Computed values

crystal  space group  functional  remark  total magnetic moment per atom [Bohr magnetons per atom]
thiospinel CuIr2S4  Fd-3m  GGA-PBE  -  0.00
Hg3AsSe4I  P31c  r2SCAN+D4  -  0.00
rhombohedral sodium cobalt iodide Na2Co3I8  R-3m  r2SCAN+U  -  0.00
Na2Mn2As2O7(AsO4)  C2  r2SCAN+U  the magnetic order is undecided  0.50
rhombohedral SbCN3  R-3c  HSE  -  0.00
cubic magnesium copper arsenide MgCuAs  F-43m  r²SCAN  -  0.00
Na2LiTeF  P4/mmm  HSE06+D3  -  0.00
tetragonal Ta2Os intermetallic  I4/mmm  r²SCAN  -  0.00
Pb3Hf2O7  Fmm2  HSE  -  0.00
trigonal lithium magnesium germanide Li4Mg4Ge3  P-3m1  r²SCAN  -  0.00
tetragonal europium bismuth thorium oxide EuBiThO5  P4/nmm  r2SCAN+rVV10  the magnetic order is undecided  0.75
Sr4HgCdSn2  P4/mmm  r²SCAN  -  0.00
MoNiP  Pnma  GGA-PBE  -  0.00
monoclinic Tl2Pt3SeS3  Cm  r2SCAN+rVV10  -  0.00
Ta3CoTe  P4/nmm  r2SCAN+rVV10  the magnetic order is undecided  0.38
VNiSb  P63/mmc  r²SCAN  -  0.00